[r2SCAN+rVV10] CaY4Sb5 (Immm): electric field gradient (EFG) V_zz at calcium nuclei = -0.80 ×10²¹ V/m², electric field gradient asymmetry η at the calcium nucleus = 0.10, Ca quadrupolar coupling magnitude = 0.786 MHz, maximum calcium nuclear quadrupole resonance (NQR) frequency = 0.168 MHz
[r²SCAN] Ti3MoB4 (Pm): L* value = 76, a* coordinate in CIELAB color space = 0.00, b* coordinate in CIELAB colour space = 2, CIE 1976 a,b chroma = 2